Calculated properties

With DFT (r2SCAN), we obtain for dilute-limit Si incorporation in Pd3S (space group Cmcm) (remark: it replaces S) a ΔH_sol at saturation of 1.16 eV and a volume difference relative to the pure host of 0.5 Å³ per solute atom.
With r2SCAN+rVV10, we obtain for Tl2Hg2Se2S (space group P-1) a thallium 6s occupation number per atom of 1.9, a centre of gravity of the occupied Tl 6s states with respect to the top of the valence band of -4.45 eV, a thallium 6p occupation number per atom of 1.1, a mercury 5d occupation number per atom of 9.9, a centre of gravity of the occupied Hg 5d states with respect to the top of the valence band of -6.79 eV and a selenium 4p occupation number per atom of 4.8.
Calculations on a Ba2NF(10-14)/Sr2ZnN2(001) junction with r2SCAN+rVV10 with HSE06 band edges yield a valence band offset of Ba2NF with respect to Sr2ZnN2 of -0.513 eV and a conduction band offset of Ba2NF with respect to Sr2ZnN2 of -0.295 eV.
Calculations on interstitial Lu in Lu2Si2O7 (space group C2/m) with r2SCAN with HSE06 band edges (remark: further charges may be stable) yield a no. of unpaired e⁻ (charge +3) of 0.00, a no. of unpaired e⁻ (charge +2) of 1 and a no. of unpaired e⁻ (charge +1) of 0.00.
With r2SCAN+rVV10 shifted to the HSE06 gap, we obtain for Tl2HfSe3 (space group P21/m) a refractive index at 589 nm for light polarized along c of 3.44, a refractive index at 589 nm normal to the bc plane of 3.60 and a refractive index along the b axis at 589 nm of 3.76.
Calculations on Ba2HfSe2S2 (space group I4/mmm) with r2SCAN with spin–orbit coupling (remark: The undoped crystal's own electrons and holes change the coefficient by 10 μV/K or more up to 10¹⁹ per cm³ at 900 K, and the second set's often at heavier doping and lower temperature too. Those values hang on the gap, and on giving electrons and holes the same relaxation time. r2SCAN usually makes a gap too narrow. HSE06 gives these bands a gap of 1.27 eV) yield an intrinsic a-axis thermopower at 600 K of -655 μV/K, an intrinsic a-axis thermopower at 900 K of -460 μV/K, a Seebeck coefficient along c at zero doping and T = 600 K of 991 μV/K and a Seebeck coefficient along c at zero doping and T = 900 K of 759 μV/K.
Calculations on Ir2Si (space group P-62m) with rMS-RPBEl yield a cell volume per atom of 13.8 Å3/atom.
Calculations on Sc5PS5 (space group C2/m) with DFT (r2SCAN) yield a reflectivity at 450 nm of 24 %, a reflectivity at 550 nm of 18 %, a reflectivity at 633 nm of 12 % and a reflectivity at 650 nm of 10 %.
With r2SCAN+rVV10, we obtain for Li2InSbI6 (space group R-3) a calculated lowest direct bandgap including spin-orbit interaction of 1.17 eV.
With DFT (r2SCAN), we obtain for Rb3Np2O5F2 (space group I4/mmm) an energy above the ground-state hull of 49 meV atom⁻¹, an energy of cohesion of 5.32 eV/atom and a mass density of 6.43 g/cm³.
Calculations on SrSbAs (space group P2_1/m) with r2SCAN+rVV10 yield a Sr 4d PDOS at EF (states/eV/Sr atom) of 0.16, a Sb 5s PDOS at EF (states/eV/Sb atom) of 0.027, a Sb 5p PDOS at EF (states/eV/Sb atom) of 0.28, an As 4s PDOS at EF (states/eV/As atom) of 0.025 and an As 4p PDOS at EF (states/eV/As atom) of 0.28.
Calculations on AgNiS2 (space group P63/mmc) (+0.75% biaxial strain in the (0001) plane) with PBEsol+DMFT yield a highest long-lived on-site d-electron moment in the paramagnetic (PM) phase of 0.292 μ_B, a largest instantaneous d-electron local moment of 1.151 μ_B and a mass enhancement factor of 1.385.
With DD-RSH-CAM, as a correction to r2SCAN, we obtain for the (110) surface of MgGa2GeN4 (space group I-42m) (remark: from the mean of two faces 0.9 eV apart) a surface IP (DD-RSH-CAM) of 6.82 eV and an E_vac − E_CBM (DD-RSH-CAM) of 2.92 eV.
Calculations on an YH2(111)/La2O2S(0001) stack with r2SCAN+rVV10 with HSE06 band edges (remark: this method failed a lab check: a barrier's change between two metals on one substrate) yield an electron barrier height of 0.646 eV and a hole barrier height of 3.44 eV.
With DFT (r2SCAN), we obtain for PdPtS2 (space group Pmmm) an rms displacement u_rms of S along [100] at T = 298 K of 0.087 Å, a S rms displacement from equilibrium along b, ⟨u_b²⟩^(1/2), at 298 K of 0.081 Å and a u_rms,∥c(S, 298 K) of 0.070 Å.
With r2SCAN+rVV10, we obtain for C17H18O4 (space group Cc) a shortest H–O bond length of 0.97 Å, a shortest C–H bond length of 1.08 Å, a minimum C–C interatomic distance of 1.35 Å and a shortest C–O bond length of 1.35 Å.
Calculations on CsGdZnTe3 (space group Cmcm) with DFT (LDA) (remark: in its own antiferromagnetic order) yield a net magnetization of 0.00 Bohr magnetons per atom.
Calculations on Sr2AlSbO6 (space group I4/m) with hybrid DFT (HSE06) yield a calculated bandgap energy of 4.27 eV.
Calculations on P-3m1 Ge2Sb2Te5(0001) on R-3m Bi2Te3(0001) with r2SCAN+rVV10 with HSE06 band edges yield a valence band offset of Ge2Sb2Te5 with respect to Bi2Te3 of 0.550 eV and a conduction band offset of Ge2Sb2Te5 with respect to Bi2Te3 of 0.621 eV.
With r2SCAN with HSE06 band edges, we obtain for InGa7O12 (space group P-1) a Fermi-level limit for hole doping measured upward from the top of the valence band of 0.90 eV.
Calculations on Mn2Fe4Ga2C (space group P4/mmm) with DFT (r2SCAN) yield a μ_0M_s of 1.77 T and an electron spin polarisation at εF of -27 %.
With DFT (r2SCAN), we obtain for EuAg23MgRh7F48 (space group P1) a formation energy from the elements of -1.64 eV/atom.
With DFT (r2SCAN), we obtain for Y4In3Ga (space group P4/mmm) an unscreened Drude plasma frequency ħω_p of 3.57 eV, an unscreened plasma energy (minimum over polarisation directions) of 3.12 eV, a lowest plasmon excitation energy of 12.73 eV, a −Re(ε)/Im(ε) at a wavelength of 633 nm of 0.11, a solar absorptance αs (opaque) of 39 % and a VLT (10 nm film) of 18 %.
With r2SCAN+rVV10, we obtain for C9H7CrO3 (space group P-1) a mean Bader effective charge QB of Cr of 1.21 e, a mean Bader effective charge QB of H of 0.08 e, a mean Bader effective charge QB of C of 0.21 e and a mean Bader effective charge QB of O of -1.22 e.